- Cd0.938V0.062S (space group P63mc), random alloy: r²SCAN+rVV10 V/N 24.8 A^3/atom
- O7P2PbPd (space group Pnma): r2SCAN meta-GGA incompressibility 49 GPa
- InTh8 (space group I4/mmm): r2SCAN meta-GGA principal component of the electric field gradient at the indium site -1.98 ×10²¹ V/m², asymmetry parameter of the electric field gradient at In 0.00, absolute value of the nuclear quadrupole coupling constant of indium 37.0 MHz, highest zero-field quadrupole resonance frequency of the In nuclei 6.17 MHz
- K2CaCdSb2 (space group P-4m2): r2SCAN meta-GGA min. optical phonon freq. at Γ (imag. as negative) 72.27 cm-1
- Pmn21 AgCu2PS4(010) on Pc Ag2ZnSiS4(010): r²SCAN+rVV10 with HSE06 band edges VBM of AgCu2PS4 relative to Ag2ZnSiS4 0.49 eV, CBM of AgCu2PS4 relative to Ag2ZnSiS4 0.00 eV
- ZrI3 (space group P63/mcm), (11-20) surface, ending in I (out of 3 I) over 2 I (out of 3 I) and 2 Zr: r²SCAN+rVV10 direction-averaged surface stress (tensile positive) -0.1 N/m
- Bi2MgPd2Zr (space group I-42d), temperature: 600 K: r2SCAN meta-GGA frequency below which phonons contribute 50% of κ_L in 100 nm grains 42 cm-1, frequency below which phonons contribute 90% of κ_L in 100 nm grains 79 cm-1
- EuIr2B2 (space group Fddd): r2SCAN meta-GGA mean imaginary part of the interband dielectric function from 800 to 2500 nm 27
- AlCaGa (space group C2/m): r2SCAN meta-GGA DOS(E_F) 0.27 per eV per atom
- B8O (space group Pm): r2SCAN meta-GGA elastic stiffness C44 213 GPa, elastic stiffness C55 230 GPa, elastic stiffness C66 163 GPa, elastic stiffness C15 -5.1 GPa, elastic stiffness C25 -21.0 GPa, elastic stiffness C35 -1.0 GPa
- H6Li3NaRb2 (space group C2): r²SCAN+D3(BJ) V/N 14.0 A^3/atom
- Cs3TeO4F (space group P-43m): r²SCAN+rVV10 shifted to the HSE06 gap lowest photon energy with direct absorption coefficient α_dir ≥ 10 μm⁻¹ 5.89 eV, α_direct at λ = 589 nm 0.00 per μm, η_max of an ideal 0.5 μm thick solar cell (direct transitions only) 0.0 %
- CuGaOS (space group P21/c), holes: HSE06 with spin–orbit coupling (PF/τ)_max (300 K) 23 ×10¹⁰ W/(m K² s), (PF/τ)_max (600 K) 46 ×10¹⁰ W/(m K² s), (PF/τ)_max (900 K) 62 ×10¹⁰ W/(m K² s)
- Pd2Pt8V (space group C2/m): r2SCAN meta-GGA elastic stiffness C44 110 GPa, elastic stiffness C55 69.9 GPa, elastic stiffness C66 104 GPa, elastic stiffness C15 -17.6 GPa, elastic stiffness C25 2.1 GPa, elastic stiffness C35 11.1 GPa
- Ga4BAs3Sb2 (space group R3m), (11-20) surface, 8.0 Å film: vdW-DF3-opt2 surface electron affinity 4.38 eV
- delta-NOTa: PET-MAD-S 1.6+D3(BJ) (machine-learned potential) min. optical phonon freq. at Γ (imag. as negative) 88.72 cm-1
- Na8O18Si6Sn (space group R-3m), holes: r²SCAN with spin–orbit coupling (remark: The holes are so heavy that they may hop rather than move in bands, which the calculation assumes) Seebeck coefficient at 900 K and a carrier concentration of 1e+18 cm⁻³ 887 μV/K, Seebeck coefficient at 900 K and a carrier concentration of 1e+19 cm⁻³ 689 μV/K, Seebeck coefficient at 900 K and a carrier concentration of 1e+20 cm⁻³ 490 μV/K, Seebeck coefficient at 900 K and a carrier concentration of 1e+21 cm⁻³ 291 μV/K
- 1T-CS2Ta2: r²SCAN+rVV10 imaginary part of the dielectric constant due to interband transitions at 0.5 eV 55, imaginary part of the dielectric constant due to interband transitions at 0.75 eV 25, imaginary part of the dielectric constant due to interband transitions at 1 eV 6.9, imaginary part of the dielectric constant due to interband transitions at 1.25 eV 3.3, imaginary part of the dielectric constant due to interband transitions at 1.5 eV 2.6, imaginary part of the dielectric constant due to interband transitions at 2 eV 2.4
- Gd2LiRu (space group Fm-3m): r2SCAN meta-GGA DOS(E_F) 0.47 per eV per atom
- AlInN2 (space group Pna21), neutral vacant aluminum site, under aluminum-rich conditions: r2SCAN meta-GGA energy of formation 9.73 eV
- Sr2CoH5 (space group I4mm): DFT (PBEsol) ΔE_f -0.52 eV atom⁻¹
- Be2SeTe (space group I-42d), temperature: 300: r2SCAN meta-GGA lattice thermal conductivity along the most conductive direction at 300 K (BTE, r2SCAN) 43.66 W/m-K, average LTC at 300 K excluding isotope scattering, from r2SCAN Boltzmann transport calculations 65.77 W/m-K, four-phonon contribution to the total scattering rate of heat-carrying phonons at 300 K (BTE, r2SCAN) 5.9 %, MFP below which phonons contribute 50% of κ_lat at 300 K (r²SCAN, BTE) 169.8 nm, r2SCAN phonon thermal conductivity in the a direction at 300 K from Boltzmann transport theory 41.85 W/m-K, κ_ph(300 K) parallel to b from the Peierls–Boltzmann equation at the r²SCAN level 41.85 W/m-K
- BNi3O5 (space group Pbam): r²SCAN+U average Ni Bader charge 1.40 e, average B Bader charge 2.41 e, average O Bader charge -1.32 e
- Li11P5Ti (space group Cm): r2SCAN meta-GGA principal component of the electric field gradient at the titanium site -3.09 ×10²¹ V/m², asymmetry parameter of the electric field gradient at Ti 0.07, absolute value of the nuclear quadrupole coupling constant of titanium 18.4 MHz, highest zero-field quadrupole resonance frequency of the Ti nuclei 3.95 MHz